## Sr4Pt9Al13 in P-6m2
r²SCAN results
optical reflectivity R at 450 nm: 58 %
optical reflectivity R at 550 nm: 65 %
optical reflectivity R at 633 nm: 66 %
optical reflectivity R at 650 nm: 67 %

## EuCuTeO6 in P-31c
r²SCAN results
mean Eu Bader volume: 15.8 Å3
mean Cu Bader volume: 7.5 Å3
mean Te Bader volume: 8.4 Å3
mean O Bader volume: 13.6 Å3

## Cd2Pb in Fm-3m
DFT-LDA results
volume: 27.3 Å³/atom

## CuGaTi2O6 in R3, -3.6% biaxial strain in the (10-10) plane
GGA-PBEsol results
computed smallest valence-to-conduction band gap at the same k-point: 1.009 eV

## LuRhO3 perovskite
G₀W₀@r2SCAN results
G0W0 onset of fast impact ionisation for electrons: 8.02 eV
computed G₀W₀ QP energy gap taken as input to the ionization rates: 2.36 eV
onset of fast hole impact ionization (II) in one-shot GW: 4.0 eV
G_0W_0 lifetime τ_e at E − E_CBM = 15 eV: 1.14 fs
experimental value: band gap 2.2 eV (perovskite, approximate)

## Mn2Co2NiRhAl2 in P-4m2
r²SCAN results
number of 3d electrons per manganese atom in filled states: 5.7
occupied Mn 3d band center relative to the Fermi level: -2.34 eV
number of 3d electrons per cobalt atom in filled states: 7.9
occupied Co 3d band center relative to the Fermi level: -1.73 eV
number of 3d electrons per nickel atom in filled states: 8.8
occupied Ni 3d band center relative to the Fermi level: -2.34 eV

## terbium indate in P6_3cm, at 600 K
r²SCAN results
phonon frequency below which 50% of the heat is carried: 50 cm^-1
phonon frequency below which 90% of the heat is carried: 121 cm^-1

## Pd3Se in Immm
r²SCAN results
ε_2 at 0.5 eV excluding the intraband (Drude) term: 49
ε_2 at 0.75 eV excluding the intraband (Drude) term: 28
ε_2 at 1 eV excluding the intraband (Drude) term: 23
ε_2 at 1.25 eV excluding the intraband (Drude) term: 24
ε_2 at 1.5 eV excluding the intraband (Drude) term: 22
ε_2 at 2 eV excluding the intraband (Drude) term: 20

## Ca2MgSb2 in P2_1/c
r2SCAN+rVV10 results
principal component of the electric field gradient at the magnesium site: 0.95 ×10²¹ V/m²
Mg quadrupolar asymmetry parameter η_Q: 0.58
absolute value of the nuclear quadrupole coupling constant of magnesium: 4.56 MHz
highest Mg NQR frequency: 1.29 MHz

## Pd3AuAl4 in R3
r²SCAN results
plasma frequency: 4.82 eV
RMS Fermi velocity: 8.57 ×10⁵ m/s
ρλ: 19.0 ×10⁻¹⁶ Ω m²
ω_p,min: 4.71 eV
ħω_p (max): 4.88 eV
resistivity–mean free path product along the best axis: 18.7 ×10⁻¹⁶ Ω m²

## ZnInN in P4/nmm
r2SCAN+rVV10 results
volume: 15.3 Å³/atom

## F-43m CdSe(110) on I-42d CuAlTe2(110), fit 4
r2SCAN+rVV10 with dielectric-dependent hybrid r2SCAN band edges results
remark: this method missed its lab check
valence band offset (CdSe relative to CuAlTe2): -0.99 eV
conduction band offset (CdSe relative to CuAlTe2): -1.47 eV

## Cu3TaTe3Se in R3m
r2SCAN+rVV10 results
single-axis rms displacement u_rms (Cu, 298 K): 0.117 angstrom
single-axis rms displacement u_rms (Ta, 298 K): 0.083 angstrom
single-axis rms displacement u_rms (Te, 298 K): 0.101 angstrom
single-axis rms displacement u_rms (Se, 298 K): 0.102 angstrom

## hafnium zirconate in Pc, complex formed by a H interstitial defect and an O vacancy, an ordered alloy
HSE results
total magnetic moment in charge state +3: 0 Bohr magnetons
total magnetic moment in charge state -1: 0 Bohr magnetons
total magnetic moment in charge state -2: 1 Bohr magnetons
total magnetic moment in charge state -3: 0 Bohr magnetons

## Ta4Mo in I4/m
r²SCAN results
density: 15.53 g cm⁻³
formation energy with respect to competing phases: 0 meV atom⁻¹
atomization energy per atom: 7.59 eV atom⁻¹
N(E_F): 1.02 per eV per atom

## CuCdAlTe3 in Cm, vanadium dopant on a Cu site, in the growth that favours it most
r2SCAN+rVV10 with HSE06 band edges results
E_f(q = +2, E_F = E_VBM): 1.20 eV
E_f(q = +1, E_F = E_VBM): 1.06 eV
E_f(q = 0, E_F = E_VBM): 2.22 eV
E_f(q = -1, E_F = E_VBM): 4.09 eV